{"formula": "Sc3B2N5", "sg": "I-4m2", "xc": "hybrid DFT (HSE06)", "formation energy [eV/atom]": -1.00}